Computed values

We ran r2SCAN+rVV10 on Mn3S5Zr [Pmmm] and found that its net moment is 0.00 μB/formula unit.
We ran r2SCAN on Ag2Mg5P4 [I-42m] and found that its total magnetic moment per formula unit is 0.00 μB.
When AlBO3 [C2/c] is calculated with r2SCAN0, the net magnetic moment is 0.00 μB/formula unit.
We ran r2SCAN on CCa2Co2P2 [C2/m] and found that its magnetic moment is 0.00 μB/formula unit.
We ran r2SCAN+rVV10 on Cs6Fe4O7Se2 [P-3m1] and found that its net magnetic moment is 0.00 μB per formula unit.
We ran r2SCAN+rVV10 on O3S [R-3c] and found that its magnetic moment is 0.00 μB per formula unit.
When SiTaV [Pnma] is calculated with r2SCAN, the magnetic moment per formula unit is 0.00 μB.
We ran r2SCAN on Bi7Ta3O18 [C2/m] and found that its magnetic moment per formula unit is 0.00 μB.
When PdRhTe2 [P-3m1] is calculated with r2SCAN+rVV10, the total spin moment per formula unit is 0.00 μB.
We ran r2SCAN on Cs2PbSnI6 [Fm-3m] and found that its total magnetic moment is 0.00 μB/formula unit.
We ran r2SCAN on O6Ta2Zr [P21/c] and found that its magnetic moment per formula unit is 0.00 μB.
We ran r2SCAN+rVV10 on Heusler InPd2Ti and found that its magnetic moment per formula unit is 0.00 μB.
When F3NNa2Sr2 [R-3m] is calculated with r2SCAN+rVV10, the total magnetization is 0.00 μB per formula unit.
When HIV [P63/mmc] is calculated with r2SCAN (remark: another spin order may be lower), the magnetic moment is 3.0 μB/formula unit.
We ran r2SCAN+U on schafarzikite-type CoO4Sb2 and found that its magnetic moment is 0.00 μB per formula unit.
When Ga2O5Pb [C2/c] is calculated with HSE06, the net magnetic moment is 0.00 μB/formula unit.
When fluorite EuF2 is calculated with r2SCAN+D3, the total magnetic moment is 7.00 μB/formula unit.
When AgPdAl2O4 [R-3m] is calculated with r2SCAN, the magnetic moment is 0.00 μB/formula unit.
When LaLi3MoN4 [I222] is calculated with r2SCAN, the magnetic moment is 0.00 μB/formula unit.
We ran LAK on GeNi7 [Fm-3m] and found that its net magnetic moment is 4.36 μB per formula unit.
We ran r2SCAN on CaO6RuSb2 [R3] (remark: another spin order may be lower) and found that its total spin moment is 2.0 μB per formula unit.
When InNaS2 [R-3m] is calculated with r2SCAN, the total spin moment per formula unit is 0.00 μB.
We ran HSE06 on IrO4Pd [Cmmm] (remark: another spin order may be lower) and found that its magnetic moment is 1.33 μB per formula unit.
When Br6MnRu [P312] is calculated with r2SCAN+U+rVV10, the total magnetization is 3.00 μB per formula unit.
When CuO4ScSr2 [P4/mmm] is calculated with r2SCAN, the M_tot per f.u. is 0.00 μB.
We ran r2SCAN on Pd2SrZn2 [I4/mmm] and found that its total magnetic moment per formula unit is 0.00 μB.
When GeK4Se4 [P-43n] is calculated with r2SCAN+rVV10, the M_tot per f.u. is 0.00 μB.
When LiSrGaH6 [F-43m] is calculated with r2SCAN, the magnetic moment per formula unit is 0.00 μB.
We ran r2SCAN+rVV10 on C13H16ClCuN3O3 [P-1] and found that its total magnetic moment is 0.00 μB per formula unit.
When AlFe8Ga2Zn [P-1] is calculated with optB88-vdW (remark: another spin order may be lower), the total spin moment is 17.69 μB per formula unit.
When CdCoNiPb [F-43m] is calculated with HSE06 (remark: another spin order may be lower), the total spin moment is 1.87 μB per formula unit.
We ran r2SCAN on Mn2NaO4 [C2/m] and found that its magnetic moment is 0.00 μB per formula unit.